Calculated properties

We ran r2SCAN+rVV10 and r2SCAN on triclinic Ba(AsF6)2 (No. 1) (remark: signs depend on the cell's orientation) and found that its piezoelectric polarisation per unit strain, e21 is -0.06 C/m², its piezoelectric polarisation per unit strain, e22 is 0.13 C/m², its piezoelectric polarisation per unit strain, e23 is 0.00 C/m², its piezoelectric polarisation per unit strain, e24 is -0.01 C/m², its piezoelectric polarisation per unit strain, e25 is -0.02 C/m² and its piezoelectric polarisation per unit strain, e26 is 0.00 C/m². When triclinic ZnNi2AsO6 (No. 1) is calculated with r2SCAN+U and HSE06 (remark: signs depend on the cell's orientation), the piezoelectric polarisation per unit strain, e11 is 0.24 C/m², the piezoelectric polarisation per unit strain, e12 is 0.04 C/m², the piezoelectric polarisation per unit strain, e13 is -0.03 C/m², the piezoelectric polarisation per unit strain, e14 is 0.00 C/m², the piezoelectric polarisation per unit strain, e15 is -0.97 C/m² and the piezoelectric polarisation per unit strain, e16 is 0.50 C/m². When monoclinic Cu2GeS3 (No. 9) is calculated with DFT-r2SCAN (remark: signs depend on the cell's orientation), the piezoelectric polarisation per unit strain, e11 is 0.13 C/m², the piezoelectric polarisation per unit strain, e12 is -0.02 C/m², the piezoelectric polarisation per unit strain, e13 is -0.02 C/m², the piezoelectric polarisation per unit strain, e15 is 0.02 C/m², the piezoelectric polarisation per unit strain, e24 is 0.00 C/m² and the piezoelectric polarisation per unit strain, e26 is -0.03 C/m². When trigonal Ca2NiMnO6 (No. 149) is calculated with r2SCAN+U and HSE06 (remark: signs depend on the cell's orientation), the piezoelectric polarisation per unit strain, e14 is 0.22 C/m² and the piezoelectric polarisation per unit strain, e22 is -0.01 C/m². When tetragonal Cu4TiTe4 (No. 121) is calculated with DFT-r2SCAN (remark: signs depend on the cell's orientation), the piezoelectric polarisation per unit strain, e14 is 0.12 C/m² and the piezoelectric polarisation per unit strain, e36 is 0.05 C/m². We ran r2SCAN+rVV10 and r2SCAN on triclinic ZnIn2SeS3 (No. 1) (remark: signs depend on the cell's orientation) and found that its piezoelectric polarisation per unit strain, e21 is -0.02 C/m², its piezoelectric polarisation per unit strain, e22 is -0.02 C/m², its piezoelectric polarisation per unit strain, e23 is -0.02 C/m², its piezoelectric polarisation per unit strain, e24 is 0.09 C/m², its piezoelectric polarisation per unit strain, e25 is 0.23 C/m² and its piezoelectric polarisation per unit strain, e26 is -0.01 C/m². We ran r2SCAN+rVV10 and r2SCAN on orthorhombic Sr2MgBiP (No. 36) (remark: signs depend on the cell's orientation) and found that its piezoelectric polarisation per unit strain, e15 is -0.15 C/m², its piezoelectric polarisation per unit strain, e24 is -0.29 C/m², its piezoelectric polarisation per unit strain, e31 is 0.02 C/m², its piezoelectric polarisation per unit strain, e32 is -0.39 C/m² and its piezoelectric polarisation per unit strain, e33 is 0.56 C/m². We ran DFT-r2SCAN on cubic Na3SbS3 (No. 198) (remark: signs depend on the cell's orientation) and found that its piezoelectric polarisation per unit strain, e14 is 0.14 C/m². When S (P3221) is calculated with r2SCAN+rVV10 and r2SCAN (remark: signs depend on the cell's orientation), the piezoelectric polarisation per unit strain, e11 is -0.01 C/m² and the piezoelectric polarisation per unit strain, e14 is 0.01 C/m². We ran r2SCAN+U and HSE06 on V9S8 (P1) (remark: signs depend on the cell's orientation) and found that its piezoelectric polarisation per unit strain, e21 is -0.16 C/m², its piezoelectric polarisation per unit strain, e22 is -0.23 C/m², its piezoelectric polarisation per unit strain, e23 is -0.06 C/m², its piezoelectric polarisation per unit strain, e24 is -0.09 C/m², its piezoelectric polarisation per unit strain, e25 is 0.12 C/m² and its piezoelectric polarisation per unit strain, e26 is 0.03 C/m². We ran DFT-r2SCAN on Au2O3 (Fdd2) (remark: signs depend on the cell's orientation) and found that its piezoelectric polarisation per unit strain, e15 is 0.30 C/m², its piezoelectric polarisation per unit strain, e24 is -0.09 C/m², its piezoelectric polarisation per unit strain, e31 is 0.43 C/m², its piezoelectric polarisation per unit strain, e32 is 0.21 C/m² and its piezoelectric polarisation per unit strain, e33 is 0.11 C/m². We ran r2SCAN+U and HSE06 on triclinic Cr3W(PO4)6 (No. 1) (remark: signs depend on the cell's orientation) and found that its piezoelectric polarisation per unit strain, e21 is 0.22 C/m², its piezoelectric polarisation per unit strain, e22 is 0.26 C/m², its piezoelectric polarisation per unit strain, e23 is 0.05 C/m², its piezoelectric polarisation per unit strain, e24 is -0.03 C/m², its piezoelectric polarisation per unit strain, e25 is 0.09 C/m² and its piezoelectric polarisation per unit strain, e26 is 0.07 C/m².